Within r2SCAN, Rh₅Ga₂Si (space group Pbam) (remark: metallic, and in good metals electrons carry most of the heat) is found to have a ratio of bulk modulus to shear modulus of 2.36, a longitudinal wave velocity of 5.81 km/s, a transverse speed of sound of 3.02 km/s, a mean sound velocity v_m of 3.38 km/s, a Θ_D of 423 K and a minimum lattice thermal conductivity κ_min of 1.2 W m⁻¹ K⁻¹.
Within r2SCAN shifted to the HSE06 gap, cobalt arsenic sulfide (space group Pmn2₁) is found to have a theoretical blueshift of the absorption onset from the bandgap of 0.99 eV, a direct absorption edge (α = 10 μm⁻¹) of 2.12 eV, an optical absorption coefficient for vertical transitions at a wavelength of 589 nm of 9.1 per μm and an ideal solar cell efficiency for a 0.5 μm thick absorber with direct absorption only of 9.2 %.
VCrB₂ (space group Amm2) was studied in HSE12s (remark: without LO-TO splitting), where its highest Γ-point phonon frequency equals 806 cm-1.
Within PBE, chrysoberyl (beryllium aluminum oxide) (remark: of the electrons alone, at long wavelengths) is found to have a refraction index of 1.78 and a double refraction of 0.00939. Experimentally, BeAl2O4 (Pnma) has a refractive index of 1.74 (chrysoberyl, at 589 nm, mean index) and a size of the birefringence of 0.009 (chrysoberyl, single crystal, natural gem).
Within r2SCAN, Sc₃ZrSi₈ (space group Pmm2) is found to have an elastic shear modulus of 81.2 GPa, a Young modulus of 192 GPa, a Poisson's coefficient ν of 0.18, a calculated density of 3.71 g/cm3, a K of 95.1 GPa and a universal elastic anisotropy index of 0.89.
silicon(IV) sulfide (space group Pna2₁) was studied in r2SCAN+D4, where its energy relative to the I4̄2d phase equals 26.30 meV atom⁻¹.
Within r2SCAN, SrPdF₄ (space group I4/mcm) (calculated at 300 K) is found to have a 50% quantile of the κ_L-weighted phonon frequency distribution of 48 cm-1 and a 90% quantile of the κ_L-weighted phonon frequency distribution of 120 cm-1.
Within PBEsol, Pd₄Ni (space group I4/mmm) (under uniaxial strain of +2% in the [110] direction, other dimensions fixed) is found to have a N(E) within ~0.2 eV of E_F of 1.652 states/eV per atom, a degree of spin polarisation around E_F of -42.40 %, a largest on-site spin moment of 0.929 Bohr magnetons, a strain energy of 4.519 meV atom⁻¹ and a tension-positive uniaxial stress of 5.032 GPa.